Computed values

compound, symmetry, theory, result
BaPt4As6, C2/c, r²SCAN, 5p orbital population per Ba atom (occupied states) 6.0; mean energy of the filled barium 5p states measured from the valence band edge -13.26 eV; 5d orbital population per Pt atom (occupied states) 8.9; mean energy of the filled platinum 5d states measured from the valence band edge -3.54 eV; 4s orbital population per As atom (occupied states) 1.7; mean energy of the filled arsenic 4s states measured from the valence band edge -11.23 eV
MgTi2Pt2, P4/mbm, r²SCAN, 3d orbital population per Ti atom (occupied states) 2.9; occupied Ti 3d band center relative to the Fermi level -2.26 eV; 5d orbital population per Pt atom (occupied states) 8.9; occupied Pt 5d band center relative to the Fermi level -4.21 eV
TiV2Cu, P4mm, r²SCAN, 3d orbital population per Ti atom (occupied states) 3.0; occupied Ti 3d band center relative to the Fermi level -1.40 eV; 3d orbital population per V atom (occupied states) 4.0; occupied V 3d band center relative to the Fermi level -1.39 eV; 3d orbital population per Cu atom (occupied states) 9.6; occupied Cu 3d band center relative to the Fermi level -3.36 eV
AgNiF6, P21/c, r²SCAN+U, 4d orbital population per Ag atom (occupied states) 8.9; mean energy of the filled silver 4d states measured from the valence band edge -3.88 eV; 3d orbital population per Ni atom (occupied states) 7.8; mean energy of the filled nickel 3d states measured from the valence band edge -3.53 eV; 2p orbital population per F atom (occupied states) 5.6; mean energy of the filled fluorine 2p states measured from the valence band edge -3.00 eV
TbSnGe, Cmcm, r²SCAN, 5d orbital population per Tb atom (occupied states) 2.2; occupied Tb 5d band center relative to the Fermi level -2.20 eV; 5s orbital population per Sn atom (occupied states) 1.4; occupied Sn 5s band center relative to the Fermi level -7.18 eV; 5p orbital population per Sn atom (occupied states) 2.6; occupied Sn 5p band center relative to the Fermi level -2.68 eV
Ba3CaPt, Pm-3m, r²SCAN, 5p orbital population per Ba atom (occupied states) 6.0; occupied Ba 5p band center relative to the Fermi level -14.27 eV; 5d orbital population per Pt atom (occupied states) 9.5; occupied Pt 5d band center relative to the Fermi level -3.01 eV
C22H20N6O10Zn, P-1, r²SCAN+rVV10, 2p orbital population per N atom (occupied states) 3.6; mean energy of the filled nitrogen 2p states measured from the valence band edge -5.01 eV; 1s orbital population per H atom (occupied states) 0.6; mean energy of the filled hydrogen 1s states measured from the valence band edge -6.74 eV
Cs2FeVS4, Fddd, r²SCAN+rVV10, 5p orbital population per Cs atom (occupied states) 6.0; mean energy of the filled cesium 5p states measured from the valence band edge -8.36 eV; 3d orbital population per Fe atom (occupied states) 6.4; mean energy of the filled iron 3d states measured from the valence band edge -2.63 eV; 3d orbital population per V atom (occupied states) 3.8; mean energy of the filled vanadium 3d states measured from the valence band edge -2.48 eV
Li3Mn2HfSe6, C2/m, r²SCAN, 3d orbital population per Mn atom (occupied states) 5.3; occupied Mn 3d band center relative to the Fermi level -3.24 eV; 5d orbital population per Hf atom (occupied states) 2.6; 4p orbital population per Se atom (occupied states) 4.9; occupied Se 4p band center relative to the Fermi level -2.86 eV
CeRuPO, P4/nmm, r²SCAN, 5d orbital population per Ce atom (occupied states) 1.6; occupied Ce 5d band center relative to the Fermi level -4.50 eV; 4f orbital population per Ce atom (occupied states) 1.1; occupied Ce 4f band center relative to the Fermi level -1.11 eV; 4d orbital population per Ru atom (occupied states) 7.5; occupied Ru 4d band center relative to the Fermi level -2.96 eV
Tl2MgCdBr6, R-3, r²SCAN+rVV10, 6s orbital population per Tl atom (occupied states) 2.0; mean energy of the filled thallium 6s states measured from the valence band edge -3.27 eV; 6p orbital population per Tl atom (occupied states) 0.8; 4d orbital population per Cd atom (occupied states) 10; mean energy of the filled cadmium 4d states measured from the valence band edge -7.50 eV; 4p orbital population per Br atom (occupied states) 5.6
WMo3Te2Se4S2, P3m1, r²SCAN+rVV10, 5d orbital population per W atom (occupied states) 5.3; occupied W 5d band center relative to the Fermi level -2.49 eV; 4d orbital population per Mo atom (occupied states) 5.2; occupied Mo 4d band center relative to the Fermi level -3.51 eV; 5s orbital population per Te atom (occupied states) 1.8; occupied Te 5s band center relative to the Fermi level -11.44 eV
C13H16N2O3, P-1, r²SCAN+rVV10, 2p orbital population per N atom (occupied states) 3.6; mean energy of the filled nitrogen 2p states measured from the valence band edge -6.14 eV
Na4Sn2Si3O12, R-3c, r²SCAN, 2p orbital population per O atom (occupied states) 5.2; mean energy of the filled oxygen 2p states measured from the valence band edge -2.29 eV
Tl2GeI2Cl2, I4/mmm, r²SCAN+rVV10, 6s orbital population per Tl atom (occupied states) 2.0; mean energy of the filled thallium 6s states measured from the valence band edge -4.98 eV; 6p orbital population per Tl atom (occupied states) 0.8; 4s orbital population per Ge atom (occupied states) 1.9; mean energy of the filled germanium 4s states measured from the valence band edge -6.91 eV; 4p orbital population per Ge atom (occupied states) 1.7
La2Pd4CuSb3, P-4m2, r²SCAN, 5d orbital population per La atom (occupied states) 2.1; occupied La 5d band center relative to the Fermi level -2.40 eV; 4f orbital population per La atom (occupied states) 0.2; occupied La 4f band center relative to the Fermi level -1.85 eV; 4d orbital population per Pd atom (occupied states) 9.4; occupied Pd 4d band center relative to the Fermi level -3.38 eV
Ba2BiRhO6, Fm-3m, r²SCAN, 4d orbital population per Rh atom (occupied states) 6.8; occupied Rh 4d band center relative to the Fermi level -4.02 eV; 2p orbital population per O atom (occupied states) 5.1; occupied O 2p band center relative to the Fermi level -2.95 eV
YPt4Ag, F-43m, r²SCAN, 4d orbital population per Y atom (occupied states) 2.1; occupied Y 4d band center relative to the Fermi level -2.93 eV; 5d orbital population per Pt atom (occupied states) 9.0; occupied Pt 5d band center relative to the Fermi level -3.29 eV; 4d orbital population per Ag atom (occupied states) 9.8; occupied Ag 4d band center relative to the Fermi level -4.27 eV
Pd4In3Al, R3, r²SCAN, 4d orbital population per Pd atom (occupied states) 9.3; occupied Pd 4d band center relative to the Fermi level -3.21 eV; 5s orbital population per In atom (occupied states) 1.0; occupied In 5s band center relative to the Fermi level -6.15 eV; 5p orbital population per In atom (occupied states) 2.1; occupied In 5p band center relative to the Fermi level -3.64 eV
Mg7Ag3, C2/m, r²SCAN, 4d orbital population per Ag atom (occupied states) 9.9; occupied Ag 4d band center relative to the Fermi level -5.46 eV
CoV5O12, P1, r²SCAN+U, 3d orbital population per Co atom (occupied states) 7.1; mean energy of the filled cobalt 3d states measured from the valence band edge -4.42 eV; 3d orbital population per V atom (occupied states) 3.0; mean energy of the filled vanadium 3d states measured from the valence band edge -5.06 eV; 2p orbital population per O atom (occupied states) 4.8; mean energy of the filled oxygen 2p states measured from the valence band edge -4.99 eV
CuNi5S8, F-43m, r²SCAN, 3d orbital population per Cu atom (occupied states) 9.6; occupied Cu 3d band center relative to the Fermi level -3.07 eV; 3d orbital population per Ni atom (occupied states) 8.5; occupied Ni 3d band center relative to the Fermi level -2.91 eV; 3p orbital population per S atom (occupied states) 4.6; occupied S 3p band center relative to the Fermi level -4.31 eV
KIn(SeO3)2, Pnma, r²SCAN, 4p orbital population per Se atom (occupied states) 2.1; mean energy of the filled selenium 4p states measured from the valence band edge -4.64 eV; 2p orbital population per O atom (occupied states) 4.9; mean energy of the filled oxygen 2p states measured from the valence band edge -2.40 eV
La4Mg3Fe, P4/mmm, r²SCAN, 5d orbital population per La atom (occupied states) 2.7; occupied La 5d band center relative to the Fermi level -1.26 eV; 4f orbital population per La atom (occupied states) 0.1; occupied La 4f band center relative to the Fermi level -0.77 eV; 3d orbital population per Fe atom (occupied states) 6.5; occupied Fe 3d band center relative to the Fermi level -2.79 eV
NbCuZnGa, Pmmm, r²SCAN, 4s orbital population per Ga atom (occupied states) 1.2; occupied Ga 4s band center relative to the Fermi level -6.84 eV; 4p orbital population per Ga atom (occupied states) 2.6; occupied Ga 4p band center relative to the Fermi level -3.33 eV
CuAuGa4, P4/mmm, r²SCAN, 4p orbital population per Ga atom (occupied states) 2.1; occupied Ga 4p band center relative to the Fermi level -3.91 eV
ZrAs2Te, Pm, r²SCAN+rVV10, 5s orbital population per Te atom (occupied states) 1.8; mean energy of the filled tellurium 5s states measured from the valence band edge -10.96 eV; 5p orbital population per Te atom (occupied states) 4.4; mean energy of the filled tellurium 5p states measured from the valence band edge -2.50 eV
K2HgPu3O12, P-1, r²SCAN+U, 5f orbital population per Pu atom (occupied states) 4.8; mean energy of the filled plutonium 5f states measured from the valence band edge -1.93 eV; 2p orbital population per O atom (occupied states) 4.5; mean energy of the filled oxygen 2p states measured from the valence band edge -2.34 eV
BiMgF5, C2/c, r²SCAN, 6s orbital population per Bi atom (occupied states) 1.9; mean energy of the filled bismuth 6s states measured from the valence band edge -6.81 eV; 6p orbital population per Bi atom (occupied states) 0.9; mean energy of the filled bismuth 6p states measured from the valence band edge -3.98 eV; 2p orbital population per F atom (occupied states) 5.7; mean energy of the filled fluorine 2p states measured from the valence band edge -2.52 eV
NiV2O4(SeO3)2, P-1, r²SCAN+U, 3d orbital population per Ni atom (occupied states) 8.1; mean energy of the filled nickel 3d states measured from the valence band edge -2.49 eV; 3d orbital population per V atom (occupied states) 2.9; mean energy of the filled vanadium 3d states measured from the valence band edge -3.58 eV; 4p orbital population per Se atom (occupied states) 2.0; mean energy of the filled selenium 4p states measured from the valence band edge -5.01 eV
LaAu3Ga4, P4/mmm, r²SCAN, 5d orbital population per La atom (occupied states) 2.1; occupied La 5d band center relative to the Fermi level -2.57 eV; 4f orbital population per La atom (occupied states) 0.2; occupied La 4f band center relative to the Fermi level -1.73 eV; 5d orbital population per Au atom (occupied states) 9.5; occupied Au 5d band center relative to the Fermi level -5.41 eV
Li4Ir2GaSi, P-4m2, r²SCAN, 5d orbital population per Ir atom (occupied states) 8.4; occupied Ir 5d band center relative to the Fermi level -2.69 eV; 4s orbital population per Ga atom (occupied states) 1.3; occupied Ga 4s band center relative to the Fermi level -7.14 eV; 4p orbital population per Ga atom (occupied states) 2.5; occupied Ga 4p band center relative to the Fermi level -3.18 eV